Calculated properties

1. Ba2AuIn7 (space group P-4m2): r2SCAN meta-GGA In 5p electron count per atom (filled states) 2.3, EF-referenced center of mass of the occupied In 5p partial DOS -2.81 eV
2. CoFe3As8 (space group P2/m): r2SCAN meta-GGA As 4p electron count per atom (filled states) 3.4, EF-referenced center of mass of the occupied As 4p partial DOS -3.96 eV
3. C10H6AgNO2 (space group C2/c): r²SCAN+rVV10 N 2p electron count per atom (filled states) 3.5, centroid of the occupied N 2p PDOS (E_VBM = 0) -4.64 eV, H 1s electron count per atom (filled states) 0.7, centroid of the occupied H 1s PDOS (E_VBM = 0) -6.62 eV
4. CaNbP2O8 (space group C2/m): r2SCAN meta-GGA Nb 4d electron count per atom (filled states) 2.8, centroid of the occupied Nb 4d PDOS (E_VBM = 0) -5.00 eV, P 3p electron count per atom (filled states) 1.0, centroid of the occupied P 3p PDOS (E_VBM = 0) -7.74 eV, O 2p electron count per atom (filled states) 5.0, centroid of the occupied O 2p PDOS (E_VBM = 0) -5.55 eV
5. Mn2Sc2Ge2C (space group C2/m): r2SCAN meta-GGA Ge 4p electron count per atom (filled states) 3.2, EF-referenced center of mass of the occupied Ge 4p partial DOS -3.45 eV, C 2p electron count per atom (filled states) 3.5, EF-referenced center of mass of the occupied C 2p partial DOS -3.71 eV
6. AgK2ClF6 (space group P-1): r2SCAN meta-GGA F 2p electron count per atom (filled states) 5.6, centroid of the occupied F 2p PDOS (E_VBM = 0) -2.74 eV
7. PuCe2Li3S6 (space group C2/m): r2SCAN meta-GGA Ce 5d electron count per atom (filled states) 1.8, Ce 4f electron count per atom (filled states) 1.2, centroid of the occupied Ce 4f PDOS (E_VBM = 0) -0.35 eV, Pu 6d electron count per atom (filled states) 2.0, Pu 5f electron count per atom (filled states) 5.3, centroid of the occupied Pu 5f PDOS (E_VBM = 0) -1.20 eV
8. Ba2YbB2O6Cl (space group P2_1/m): r2SCAN meta-GGA B 2p electron count per atom (filled states) 1.1, centroid of the occupied B 2p PDOS (E_VBM = 0) -4.30 eV, O 2p electron count per atom (filled states) 5.0, centroid of the occupied O 2p PDOS (E_VBM = 0) -2.65 eV, Cl 3p electron count per atom (filled states) 5.8, centroid of the occupied Cl 3p PDOS (E_VBM = 0) -2.36 eV